First-principles data

Formula, Symmetry, Case, Theory, Result
Mg₂PdAu₈, No. 12, -, EAM (force field), shear modulus (Hill average) 24.84 GPa; Young's modulus (Hill average) 70.21 GPa; Poisson's ratio (Hill average) 0.413; longitudinal speed of sound in a polycrystal 3.328 km/s; transverse speed of sound in a polycrystal 1.281 km/s; elastic Debye temperature 167.4 K
AlB₅N₆, No. 146, -, PBEsol, shear modulus (Hill average) 268.6 GPa; Young's modulus (Hill average) 635.9 GPa; elastic constant C11 728.4 GPa; elastic constant C12 182.1 GPa; elastic constant C13 119.4 GPa
FrK₂AgAu₂Sb₂, No. 12, -, PBEsol, shear modulus (Hill average) 11.88 GPa; Young's modulus (Hill average) 30.18 GPa; median energy of the optical transitions 2.597 eV; Poisson's ratio (Hill average) 0.271; longitudinal speed of sound in a polycrystal 2.336 km/s
Ti₃Nb₃Ge₂Si, No. 189, -, SevenNet-0 (machine-learned potential), shear modulus (Hill average) 32.09 GPa; Young's modulus (Hill average) 89.60 GPa; elastic constant C11 197.1 GPa; elastic constant C12 116.4 GPa; elastic constant C13 126.1 GPa; elastic constant C33 163.9 GPa
K2NaLiSSe, Pmm2, -, WC, shear modulus (Hill average) 13.99 GPa; Young's modulus (Hill average) 35.51 GPa; Poisson's ratio (Hill average) 0.269; longitudinal speed of sound in a polycrystal 4.264 km/s; transverse speed of sound in a polycrystal 2.397 km/s
TiNbSb, No. 62, -, PET-OMat-S (machine-learned potential), shear modulus (Hill average) 58.72 GPa; Young's modulus (Hill average) 152.8 GPa; energy relative to the I4mm structure -15.15 meV/atom; Poisson's ratio (Hill average) 0.301; longitudinal speed of sound in a polycrystal 5.261 km/s; transverse speed of sound in a polycrystal 2.808 km/s
MgScNO, No. 57, -, PBEsol, shear modulus (Hill average) 66.09 GPa; Young's modulus (Hill average) 172.4 GPa; Poisson's ratio (Hill average) 0.304; longitudinal speed of sound in a polycrystal 8.354 km/s; transverse speed of sound in a polycrystal 4.429 km/s
MgIrRhAl, No. 216, -, MACE-MPA-0 (machine-learned potential), shear modulus (Hill average) 94.91 GPa; Young's modulus (Hill average) 240.7 GPa; elastic constant C11 289.6 GPa; elastic constant C12 114.6 GPa; elastic constant C44 100.2 GPa; Poisson's ratio (Hill average) 0.268
SrCa2Zn2, Cmmm, -, PET-OMAD-S (machine-learned potential), shear modulus (Hill average) 12.52 GPa; Young's modulus (Hill average) 31.93 GPa; Poisson's ratio (Hill average) 0.275; longitudinal speed of sound in a polycrystal 3.527 km/s; transverse speed of sound in a polycrystal 1.964 km/s; elastic Debye temperature 208.3 K
Cs2AlHF4, P4/mmm, -, PBEsol, shear modulus (Hill average) 15.09 GPa; Young's modulus (Hill average) 37.76 GPa; elastic constant C11 48.20 GPa; elastic constant C12 5.93 GPa; elastic constant C13 17.07 GPa; elastic constant C33 54.19 GPa
Y₂Cu₂Ga, No. 65, -, SevenNet-l3i5 (machine-learned potential), shear modulus (Hill average) 20.20 GPa; Young's modulus (Hill average) 54.83 GPa; Poisson's ratio (Hill average) 0.357; longitudinal speed of sound in a polycrystal 3.827 km/s; transverse speed of sound in a polycrystal 1.804 km/s; elastic Debye temperature 222.5 K
V₄W₅, No. 12, -, PET-OMat-S (machine-learned potential), shear modulus (Hill average) 71.71 GPa; Young's modulus (Hill average) 195.7 GPa; Poisson's ratio (Hill average) 0.364; longitudinal speed of sound in a polycrystal 4.918 km/s; transverse speed of sound in a polycrystal 2.271 km/s; elastic Debye temperature 309.5 K
Sn₃In₂Se₆, No. 162, -, MACE-MPA-0 (machine-learned potential), shear modulus (Hill average) 16.59 GPa; Young's modulus (Hill average) 43.90 GPa; elastic constant C11 60.51 GPa; elastic constant C12 30.08 GPa; elastic constant C13 28.57 GPa; elastic constant C33 79.23 GPa
PtTi, P213, -, PET-OMat-S (machine-learned potential), shear modulus (Hill average) 16.95 GPa; Young's modulus (Hill average) 49.10 GPa; elastic constant C11 194.7 GPa; elastic constant C12 143.0 GPa; elastic constant C44 12.69 GPa; Poisson's ratio (Hill average) 0.449
Ba2Sc2O5, C2/m, -, rigid-ion Morse (force field), shear modulus (Hill average) 41.42 GPa; Young's modulus (Hill average) 106.2 GPa; Poisson's ratio (Hill average) 0.281; longitudinal speed of sound in a polycrystal 5.266 km/s; transverse speed of sound in a polycrystal 2.904 km/s; elastic Debye temperature 376.9 K
TaWC₂, No. 44, cell parameters taken from TaWN₂, MACE-MPA-0 (machine-learned potential), shear modulus (Hill average) 206.6 GPa; Young's modulus (Hill average) 548.4 GPa; Poisson's ratio (Hill average) 0.327; longitudinal speed of sound in a polycrystal 7.181 km/s; transverse speed of sound in a polycrystal 3.638 km/s; elastic Debye temperature 557.2 K
CsLi₂P, No. 166, -, PET-OMat-S (machine-learned potential), shear modulus (Hill average) 9.28 GPa; Young's modulus (Hill average) 24.10 GPa; elastic constant C11 60.10 GPa; elastic constant C12 14.82 GPa; elastic constant C13 2.52 GPa; elastic constant C33 31.97 GPa
HfCo₄Zn, No. 216, -, SevenNet-l3i5 (machine-learned potential), shear modulus (Hill average) 60.53 GPa; Young's modulus (Hill average) 163.5 GPa; elastic constant C11 248.5 GPa; elastic constant C12 148.6 GPa; elastic constant C44 68.81 GPa; highest zone-centre vibration of the computed cell 339.7 cm⁻¹
Nb₂RhAl₃, No. 194, -, PET-OMat-S (machine-learned potential), shear modulus (Hill average) 95.35 GPa; Young's modulus (Hill average) 236.7 GPa; elastic constant C11 270.9 GPa; elastic constant C12 74.83 GPa; elastic constant C13 103.5 GPa; elastic constant C33 266.8 GPa
Rh₃Tl₄, No. 166, -, PET-OMat-S (machine-learned potential), shear modulus (Hill average) 27.17 GPa; Young's modulus (Hill average) 73.81 GPa; elastic constant C11 125.7 GPa; elastic constant C12 74.98 GPa; elastic constant C13 65.44 GPa; elastic constant C33 120.0 GPa
Ba3Al2GeSi, C2/m, -, PET-OMat-S (machine-learned potential), shear modulus (Hill average) 18.71 GPa; Young's modulus (Hill average) 47.19 GPa; highest zone-centre vibration of the computed cell 355.2 cm⁻¹; energy relative to the Imm2 order 0.013 meV/atom; Poisson's ratio (Hill average) 0.261; longitudinal speed of sound in a polycrystal 3.716 km/s
Sc₂ZnGeO₆, No. 148, -, SevenNet-0 (machine-learned potential), shear modulus (Hill average) 61.22 GPa; Young's modulus (Hill average) 160.1 GPa; elastic constant C11 263.4 GPa; elastic constant C12 138.6 GPa; elastic constant C13 67.29 GPa; elastic constant C33 205.2 GPa
Rb₂HCl, No. 123, -, PET-OMAD-S (machine-learned potential), shear modulus (Hill average) 8.95 GPa; Young's modulus (Hill average) 22.15 GPa; highest zone-centre vibration of the computed cell 457.7 cm⁻¹; energy of mixing from RbCl and RbH in the Fm-3m structure 18.59 meV/atom; Poisson's ratio (Hill average) 0.237; longitudinal speed of sound in a polycrystal 3.120 km/s
Al₄NAs₂P, No. 160, -, PET-OMat-S (machine-learned potential), shear modulus (Hill average) 31.66 GPa; Young's modulus (Hill average) 84.11 GPa; elastic constant C11 114.3 GPa; elastic constant C12 71.97 GPa; elastic constant C13 45.80 GPa; elastic constant C33 184.9 GPa